We ran r2SCAN on an Al$_3$Si(111) slab (Pm$\bar{3}$m, #221) (slab: large) and found that its adsorption energy of CH3 by r2SCAN is 0.56 eV.